Computed values

When EuAl2AmO6 in Imm2 is calculated with r2SCAN meta-GGA, the magnetization M is 1.20 Bohr magnetons per atom.
We ran r2SCAN+U+rVV10 on Na2NiO2 in Cmc21 and found that its magnetization M is 0.00 Bohr magnetons per atom.
We ran r2SCAN meta-GGA on Sr2Ni3RhGe4 in P-4m2 and found that its magnetization M is 0.04 Bohr magnetons per atom.
We ran r2SCAN meta-GGA on Sr2CuZnO2Se2 in P3m1 and found that its magnetization M is 0.08 Bohr magnetons per atom.
When Ga3F8 in Immm is calculated with r2SCAN meta-GGA, the magnetization M is 0.00 Bohr magnetons per atom.
We ran rVV10 on schafarzikite (FeSb2O4) (remark: in its own antiferromagnetic order) and found that its magnetization M is 0.00 Bohr magnetons per atom.
We ran r2SCAN meta-GGA on Fe3Co5 in R-3m and found that its magnetization M is 2.27 Bohr magnetons per atom.
We ran r2SCAN meta-GGA on Hf3Fe2In in P4/mmm and found that its magnetization M is 0.26 Bohr magnetons per atom.
When CaSb2Te4 in P-1 is calculated with r2SCAN+rVV10, the magnetization M is 0.00 Bohr magnetons per atom.
We ran r2SCAN+rVV10 on C3H8Cl5N2NaO2Os in P-1 and found that its magnetization M is 0.00 Bohr magnetons per atom.
We ran r2SCAN+U on Na3ScMo2O6 in C2/m and found that its magnetization M is 0.00 Bohr magnetons per atom.
We ran r2SCAN+U on Mg3FeO4 in Fmmm and found that its magnetization M is 0.00 Bohr magnetons per atom.
When Mg3Ti4Al in P4/mmm (cell parameters taken from Mg3Sc4Al) is calculated with HISS, the magnetization M is 0.84 Bohr magnetons per atom.
We ran r2SCAN+rVV10 on CsNpZrTe5 in Pmma and found that its magnetization M is 0.00 Bohr magnetons per atom.
When TiNiSi-type LaPdSn is calculated with MS2, the magnetization M is 0.00 Bohr magnetons per atom.
When RaAc9Sb6Te3Se in P4/mmm is calculated with r2SCAN+rVV10, the magnetization M is 0.00 Bohr magnetons per atom.
We ran HSE06 hybrid DFT on V2Mo2SeTe7 in P3m1 (cell parameters taken from W2Mo2SeTe7) and found that its magnetization M is 0.17 Bohr magnetons per atom.
When BiNiIrO6 in P42nm is calculated with r2SCAN+U, the magnetization M is 0.00 Bohr magnetons per atom.
We ran HSE06 hybrid DFT on BaYCuS3 in Cmcm and found that its magnetization M is 0.00 Bohr magnetons per atom.
We ran r2SCAN meta-GGA on MnCr3Co in I4mm (remark: doubtful) and found that its magnetization M is 0.38 Bohr magnetons per atom.
We ran r2SCAN+rVV10 on Cs2RbLi2Te2 in P4/nmm and found that its magnetization M is 0.00 Bohr magnetons per atom.
When TlTb4Se3 in I4/mmm is calculated with r2SCAN+rVV10 (remark: 4f moments left out), the magnetization M is 0.00 Bohr magnetons per atom.
We ran r2SCAN meta-GGA on MgCr2Se4 in Fd-3m and found that its magnetization M is 0.86 Bohr magnetons per atom.
We ran r2SCAN meta-GGA on YMo2N3 in C2/m and found that its magnetization M is 0.00 Bohr magnetons per atom.